We ran HSE06 on the Na-Be-Bi compound NaBe₄Bi₃ [R3̄m, no. 166] and found that its density of states within about 0.2 eV of the Fermi level is 0.080 states/eV per atom.

We ran HSE06 on InGa₂N₂As [P3m1, no. 156] (10 GPa) and found that its density of states within about 0.2 eV of the Fermi level is 0.065 states/eV per atom.

When BaYSb [P4/nmm] is calculated with HSE12s+SOC, the density of states within about 0.2 eV of the Fermi level is 0.589 states/eV per atom.

We ran r2SCAN on the Ti-Ta-Mo compound Ti₂TaMo₃ [Cmmm, no. 65] and found that its density of states within about 0.2 eV of the Fermi level is 1.457 states/eV per atom.